Simulation summary

[HSE06, as a correction to r²SCAN+rVV10] Ag3SbTe2S2 [C2], (100) surface plane: surface ionisation energy by HSE06 = 5.52 eV, surface electron affinity by HSE06 = 4.55 eV
[r²SCAN+rVV10] RbUOS2 [P21/m]: volume = 27 Å³/atom
[HSE06] ordered Hf0.5Zr0.5O2 [Pc], O vacancy defect, ordered alloy phase: transition level above valence band (-1/-2) = 5.27 eV, transition level below conduction band (-1/-2) = 0.31 eV
[r²SCAN+rVV10] cesium zirconium chloride (CsZr2Cl9) [P2/c]: density = 3.07 g/cm³, energy above competing phases = -2 meV/atom, cohesive energy = 4.30 eV/atom
[PBEsol] zirconium aluminum nitride (ZrAlN2) [I41/amd]: lowest optical phonon at the zone centre (negative if imaginary) = 124.4 cm⁻¹, resistivity from phonons at 300 K (in the basal plane) = 15.58 μΩ cm, resistivity from phonons at 300 K (along c) = 42.03 μΩ cm, electron-phonon coupling constant λ = 0.470, electrons' mean free path at 300 K = 7.392 nm
[r2SCAN] RbC4O2N2H3S (rubidium 2-thiobarbiturate) [C2/m], T = 300 K: lattice thermal conductivity = 0.98 W/(m K), isotopically pure lattice thermal conductivity = 1.0 W/(m K), lattice thermal conductivity in 100 nm grains = 0.94 W/(m K), lattice thermal diffusivity = 0.64 mm²/s, isochoric heat capacity = 1.52 MJ/(m³ K)
[r2SCAN] K2Cu2ThS4 [C2/m], at 300 K: frequency below which heat is carried in 100 nm grains (50%) = 46 cm-1, frequency below which heat is carried in 100 nm grains (90%) = 107 cm-1
[r²SCAN and HSE06] strontium copper platinum oxide (Sr3CuPtO6) [C2/c]: strongest infrared line = 514 cm-1, strongest infrared line's intensity = 888 km/mol, total infrared intensity = 5813 km/mol, highest polar longitudinal frequency = 632 cm-1
[r²SCAN+rVV10] barium copper silver antimonide (BaCuAgSb2) [P4/nmm]: mean interband ε2 from 800 to 2500 nm = 15
[r2SCAN] ordered Ga1.5Al0.5O3 [R-3]: field gradient Vzz (Al) = 0.58 ×10²¹ V/m², field gradient's asymmetry (Al) = 0.00, quadrupole coupling size (Al) = 2.04 MHz, highest NQR line (Al) = 0.613 MHz
[r²SCAN+D4] chalcopyrite copper indium telluride: energy of formation = -0.3 eV/atom; vs lab value: formation enthalpy = -107.1 kJ/mol, or -0.2775 eV/atom
[HSE06] Li-Hf-Pt-Ga compound LiHfPtGa [F-43m]: energy of formation = -1.0 eV/atom
[r2SCAN] hexagonal lanthanum(III) oxide, ε_[1-100] = +0.75%, uniaxial: energy relative to the unstrained cell = 0.251 meV/atom, uniaxial stress, positive in tension = 0.643 GPa
[HSE06] cesium gadolinium oxide (CsGdO2) [P63/mmc]: calculated band gap = 3.9 eV
[HSE06] C26H36NiO4P2 [P-1]: calculated least direct gap = 3.33 eV
[r2SCAN] Ti-Ru-Rh compound TiRuRh6 [P4/mmm]: mean Bader basin volume (Ti) = 8.9 Å³, mean Bader basin volume (Ru) = 13.6 Å³, mean Bader basin volume (Rh) = 14.7 Å³
[r2SCAN] potassium niobium oxide (K3Nb8O21) [P63/mcm]: states at the Fermi level per eV per atom of its element (Nb 4d) = 0.62, states at the Fermi level per eV per atom of its element (O 2p) = 0.026
[OFR2] magnesium tin mercury sulfide (Mg2SnHg2S5) [R3m]: density of states within about 0.2 eV of the Fermi level = 0.152 states/eV per atom
[r2SCAN] LaCe2Pd4Ge2Si2 [Immm]: field gradient Vzz (La) = 2.28 ×10²¹ V/m², field gradient's asymmetry (La) = 0.43, quadrupole coupling size (La) = 11.3 MHz, highest NQR line (La) = 2.38 MHz, field gradient Vzz (Ge) = 7.39 ×10²¹ V/m², field gradient's asymmetry (Ge) = 0.18
[r2SCAN] Sr3Si4 [P42/mnm]: distance to the next valence band = 0.00 eV
[r2SCAN] strontium calcium tungsten nitride (SrCa2WN4) [Pmn21]: electron Frohlich coupling = 1.64, electron polaron binding = 98 meV, electron polaron mass = 1.1 m_e, mean longitudinal polar phonon = 59 meV
[r2SCAN] Cu-Au-Al compound CuAu4Al3 [I4/mmm]: plasma frequency = 7.12 eV, rms Fermi velocity = 12.0 ×10⁵ m/s, resistivity times mean free path = 12.3 ×10⁻¹⁶ Ω m², lowest plasma frequency = 5.75 eV, highest plasma frequency = 7.72 eV, resistivity times mean free path along best axis = 10.9 ×10⁻¹⁶ Ω m²
[r²SCAN+rVV10] Ni(001) in contact with LiCl(001) (rock salt type): spacing = 2.35 Å
[r²SCAN+rVV10] thallium mercury tin selenide (Tl2HgSnSe4) [I-42m]: mean on site force constant (Tl) = 24 N/m, mean on site force constant (Hg) = 61 N/m, mean on site force constant (Sn) = 186 N/m, mean on site force constant (Se) = 85 N/m